Task: estimate the r²SCAN+rVV10 result for cubic Ga1 In15 N16 (I-43m, #217).
Answer: unit cell volume 972.8 Å³ and number of formula units Z 2

Q: What does GFN1-xTB (tight binding) give for LiMo3S6 (P-3m1)?
A: The volume of the unit cell is 162.0 Å³ and the number of formula units Z is 1.

Task: estimate the PBE+D3(BJ) result for hexagonal Mo1 Re1 Se4 (P-6m2, #187).
Answer: unit-cell volume 116.7 Å³ and number of formula units Z 1

Task: estimate the SevenNet-0 (machine-learned potential) result for orthorhombic Ag1 F4 Ni1 (Cmmm, #65).
Answer: cell volume (Z = 2) 162.8 Å³ and volume per atom 13.56 Å³

Task: estimate the r2SCAN meta-GGA result for rhombohedral Ba3 Ca1 Cu2 Pt6 (R3m, #160).
Answer: conventional cell volume (hexagonal axes) 726.9 Å³ and number of formula units Z 3

Task: estimate the r²SCAN+rVV10 result for monoclinic As1 Cs2 Te3 (P2_1/c, #14).
Answer: conventional cell volume 1010 Å³ and number of formula units Z 4

Task: estimate the r²SCAN+rVV10 result for LaAl3Te6 (P4/ncc).
Answer: unit-cell volume 2652 Å³ and number of atoms in the cell 80

Q: What does vdW-DF3-opt1 give for rhombohedral Ba1 Ge2 Pt1 (R-3m, #166)?
A: The unit-cell volume (hexagonal axes) is 278.0 Å³ and the number of formula units Z is 3.